Simulation summary

r2SCAN+D3(BJ) run on MoReS4 in Pc finished: volume of the conventional unit cell = 213.0 Å³, number of formula units Z = 2
r2SCAN+rVV10 run on Bi3Te10Tl5Tm2 in C2/m finished: volume of the conventional unit cell = 1370 Å³, number of formula units Z = 2
r²SCAN run on TlNiO3 in Pnma finished: volume of the conventional unit cell = 212.1 Å³, number of atoms in the cell = 20, volume per atom = 10.60 Å³
r²SCAN run on FeGd7O16Sc8 in R-3m finished: conventional cell volume (hexagonal axes, Z = 3) = 1624 Å³
HSE run on Ag4AlGa3S8 in C2 finished: cell volume = 691.8 Å³, number of atoms in the cell = 32, volume per atom = 21.62 Å³
HSE run on Ta2W3Ti2 in R-3m finished: unit-cell volume (hexagonal axes, 21 atoms) = 346.2 Å³, volume per atom = 16.49 Å³
r2SCAN+D3(BJ) run on As5GaSe6Te3 in P3m1 finished: conventional cell volume = 363.9 Å³, number of formula units Z = 1
PBE+D3(BJ) run on Se4WZr in P2/m finished: unit cell volume = 128.0 Å³, number of atoms in the cell = 6
r²SCAN run on AlNa7O12Si3Zn in P1 finished: volume of the unit cell = 301.7 Å³, number of formula units Z = 1
PET-OMat-S+D3(BJ) (machine-learned potential) run on Be5HgS3Se3 in P3m1 finished: unit cell volume = 204.1 Å³, number of atoms in the cell = 12, volume per atom = 17.01 Å³
r²SCAN run on MgAl2O4 (magnesium aluminium oxide) in Cmcm finished: unit cell volume = 238.6 Å³, number of formula units Z = 4
r2SCAN+U run on MgNi3O8Zn in R3m finished: unit cell volume (hexagonal axes, 39 atoms) = 403.3 Å³
r²SCAN run on YZn2Ga3 in P-1 finished: volume of the unit cell (12 atoms) = 222.5 Å³, volume per atom = 18.54 Å³
r²SCAN run on CdCl6Sn in R-3 finished: unit-cell volume (hexagonal axes) = 599.6 Å³, number of atoms in the cell = 24
PET-OMat-S (machine-learned potential) run on AlCoCuTi in P4mm finished: cell volume (Z = 1) = 52.55 Å³
r2SCAN+rVV10 run on Cl2NPu2S in Pmc21 finished: unit-cell volume (Z = 2) = 271.0 Å³, volume per atom = 22.58 Å³
r²SCAN run on La4CSeS2 in P2/m finished: unit cell volume (8 atoms) = 203.3 Å³
SOGGA run on AlHf2Si2 in C2/m finished: unit-cell volume (Z = 2) = 163.1 Å³
r2SCAN+rVV10 run on Ag5S4Ti in P2/c finished: conventional cell volume (20 atoms) = 384.4 Å³
r²SCAN run on AlNi12Si3 in P4/mmm finished: cell volume V = 168.4 Å³, number of formula units Z = 1
r2SCAN+rVV10 run on AuBeNi in P4mm finished: cell volume V = 69.90 Å³, number of atoms in the cell = 6, volume per atom = 11.65 Å³
PET-OMat-S (machine-learned potential) run on CCo2Pb2Y2 in C2/m finished: unit cell volume = 275.6 Å³, number of atoms in the cell = 14
HSE run on Ni7O8 in Fm-3m finished: volume of the unit cell = 568.8 Å³, number of atoms in the cell = 60
PET-OMAD-S (machine-learned potential) run on Sr2N2Cl in C2/c finished: conventional cell volume (Z = 4) = 385.6 Å³